First-principles data

Al5Sb3Se3 (space group Pmm2)
functional: r2SCAN
cell volume V (Z = 1): 312.7 Å³

orthorhombic Al4 Ga1 N5 (space group #71)
functional: OFR2
unit cell volume: 170.3 Å³
number of formula units Z: 2

tetragonal Bi1 K1 O8 W2 (space group #82)
functional: WC
unit cell volume: 341.5 Å³
number of formula units Z: 2

cubic V (space group #223)
functional: PET-MAD-S 1.6 (machine-learned potential)
cell volume: 108.4 Å³
number of atoms in the cell: 8
volume per atom: 13.55 Å³

zircon-type YbVO4
functional: vdW-DF-cx
cell volume V (24 atoms): 310.8 Å³
volume per atom: 12.95 Å³

tetragonal Cu16 Mg8 Mo1 Sn7 Te32 (space group #121)
functional: r2SCAN+rVV10
unit cell volume: 3757 Å³
number of formula units Z: 2
volume per atom: 29.35 Å³

monoclinic O6 W1 Y2 (space group #12)
functional: PET-MAD-S 1.6 (machine-learned potential)
unit cell volume (36 atoms): 469.5 Å³

monoclinic Cd1 Mg9 O12 Zn2 (space group #12)
functional: PBE
conventional cell volume: 482.4 Å³
number of formula units Z: 2
volume per atom: 10.05 Å³

cubic La1 Lu1 Mg2 (space group #225)
functional: SevenNet-0 (machine-learned potential)
volume of the unit cell: 454.6 Å³
number of atoms in the cell: 16

monoclinic Fe1 Sb1 Se1 (space group #14)
functional: PET-OMat-S (machine-learned potential)
volume of the unit cell (Z = 4): 217.2 Å³
volume per atom: 18.10 Å³

orthorhombic C10H6N4O4 (space group #69)
functional: r2SCAN+D3(BJ)
unit-cell volume (96 atoms): 903.2 Å³

cubic Al1 Cu1 (space group #221)
functional: PBE
conventional cell volume (Z = 1): 26.95 Å³
volume per atom: 13.47 Å³

tetragonal Cd1 Li2 Si1 Te4 (space group #82)
functional: PET-OMAD-S (machine-learned potential)
cell volume V (Z = 2): 483.8 Å³

NbOsAs (space group F-43m)
functional: r2SCAN
unit-cell volume (Z = 4): 214.5 Å³

monoclinic P4 Ta1 Ti3 (space group #5)
functional: PBEsol
unit-cell volume: 242.4 Å³
number of formula units Z: 2

trigonal Ge1 Sb4 Te4 (space group #164)
functional: LDA
unit cell volume: 267.2 Å³
number of atoms in the cell: 9

tetragonal O1 S2 W1 (space group #123)
functional: PBEsol
unit cell volume: 82.40 Å³
number of atoms in the cell: 4
volume per atom: 20.60 Å³

monoclinic K4 Mn15 Se21 (space group #12)
functional: r2SCAN
cell volume: 1811 Å³
number of atoms in the cell: 80

LaCu3Ti4O12 (space group Im-3)
functional: r2SCAN+U
unit cell volume: 416.8 Å³
number of formula units Z: 2

tetragonal Ag2 Ca1 In1 (space group #139)
functional: MACE-MPA-0 (machine-learned potential)
cell volume V: 177.0 Å³
number of formula units Z: 2

trigonal Br1 I2 Rb3 (space group #164)
functional: r2SCAN+rVV10
unit-cell volume: 273.8 Å³
number of formula units Z: 1

RuNi2Si3 (space group P4/mmm)
functional: PBEsol
unit cell volume (6 atoms): 68.77 Å³

triclinic Hg4 K3 Rb1 Sb4 Se2 Te10 (space group #1)
functional: r2SCAN
unit cell volume: 859.9 Å³
number of atoms in the cell: 24

tetragonal Bi1 Pr5 Pt2 (space group #140)
functional: PBEsol
unit cell volume (Z = 4): 903.0 Å³
volume per atom: 28.22 Å³

K2RuNbO6 (space group P4/mmm)
functional: r2SCAN
unit-cell volume (Z = 1): 122.3 Å³
volume per atom: 12.23 Å³

triclinic Co2 Cu4 Pt1 (space group #1)
functional: r2SCAN
cell volume V (7 atoms): 84.53 Å³
volume per atom: 12.08 Å³

orthorhombic Hg4 Mg1 Se1 Te4 (space group #44)
functional: LDA
volume of the conventional unit cell: 647.4 Å³
number of atoms in the cell: 20
volume per atom: 32.37 Å³

cubic As1 Cd1 (space group #216)
functional: PBE
unit cell volume: 229.2 Å³
number of formula units Z: 4
volume per atom: 28.66 Å³

Th2S3-type Ti2O3 (space group Pnma)
functional: r2SCAN+U
volume of the unit cell: 184.8 Å³
number of formula units Z: 4

Bi4S3O4 (space group Amm2)
functional: SevenNet-l3i5 (machine-learned potential)
unit cell volume: 414.6 Å³
number of formula units Z: 2
volume per atom: 18.85 Å³

trigonal Hg2 Se3 Te3 Zn4 (space group #156)
functional: PBEsol
cell volume V: 326.9 Å³
number of atoms in the cell: 12

trigonal Hf1 N2 Zr1 (space group #164)
functional: PBEsol
unit-cell volume: 139.0 Å³
number of formula units Z: 3